Calculated properties

DFT-PBE gives SnC (P3m1) a unit cell volume of 164.4 Å³ and a number of formula units Z of 5.
DFT-PBEsol gives Sn5SiC2 (Pm) a unit cell volume (8 atoms) of 187.3 Å³.
CHGNet 0.3.0 (machine-learned potential) gives AlGa2As3 (I-4m2) a unit cell volume of 284.9 Å³ and a number of atoms in the cell of 12.
DFT-PBEsol predicts that wurtzite-derived orthorhombic zinc tin nitride (Pna2_1) has a unit cell volume (Z = 4) of 214.6 Å³.
DFT-PBEsol predicts that pyrochlore scandium pyrosilicate (Fd-3m) has a unit cell volume of 802.2 Å³ and a number of formula units Z of 8.
HSE06+D3 gives BiMnO3 (bismuth manganese trioxide) (Cc) a unit cell volume of 811.2 Å³ and a number of atoms in the cell of 60.
DFT (LDA) predicts that NbSnS4 (P-6m2) has a unit cell volume (Z = 1) of 115.1 Å³ and a volume per atom of 19.18 Å³.
DFT-PBE predicts that ordered In0.5Sc0.5N (P4/mmm) has a unit cell volume (4 atoms) of 49.25 Å³.
MS-PBEl predicts that rock-salt lithium iodide has a unit cell volume of 223.0 Å³ and a number of atoms in the cell of 8.
DFT-PBEsol predicts that CrGeO3 (R-3) (remark: doubtful: it relaxed to a cell whose proportions differ from the given one's by over 8%) has a unit cell volume (hexagonal axes) of 378.5 Å³ and a number of atoms in the cell of 30.
PET-MAD-S 1.6 (machine-learned potential) gives AuAlS2 (R-3m) a unit cell volume (hexagonal axes, 12 atoms) of 233.3 Å³.
optB86b-vdW gives B5P2AsBi2 (C2) a unit cell volume of 304.4 Å³ and a number of formula units Z of 2.
r2SCAN+D3(BJ) gives Ti2PtS4Se2 (Cm) a unit cell volume (18 atoms) of 360.4 Å³.
rev-vdW-DF2 predicts that Sn2TaTe6 (C2/m) has a unit cell volume of 552.7 Å³, a number of atoms in the cell of 18 and a volume per atom of 30.71 Å³.
r2SCANh gives CdGaSb3 (Pna2_1) a unit cell volume (Z = 4) of 656.8 Å³.
DFT-PBEsol predicts that K2Sn2CTe (P3m1) has a unit cell volume (Z = 1) of 164.4 Å³ and a volume per atom of 27.40 Å³.
OFR2 gives Ba3SrTa2O9 (P-3m1) a unit cell volume of 231.1 Å³ and a number of formula units Z of 1.
PET-MAD-S 1.6+D3(BJ) (machine-learned potential) predicts that zinc-blende ZnS has a unit cell volume of 154.1 Å³ and a number of atoms in the cell of 8.
r2SCAN+rVV10 predicts that W2CSi (R-3m) has a unit cell volume (hexagonal axes) of 151.0 Å³, a number of formula units Z of 3 and a volume per atom of 12.58 Å³.
DFT-r2SCAN predicts that Mo3ZnSi5 (I4mm) has a unit cell volume of 246.1 Å³ and a number of atoms in the cell of 18.
r2SCAN+rVV10 predicts that KTi4O3N2 (P-6m2) has a unit cell volume (Z = 1) of 105.4 Å³.
DFT-r2SCAN gives Ba5PdAlPb (Fmmm) a unit cell volume of 2611 Å³ and a number of atoms in the cell of 64.
DFT-PBEsol gives ordered Si0.75Ge0.25O2 (Pmmm) a unit cell volume of 98.91 Å³ and a number of atoms in the cell of 12.
DFT-PBEsol predicts that Ag5InAsO6 (P312) has a unit cell volume (Z = 1) of 171.2 Å³ and a volume per atom of 13.17 Å³.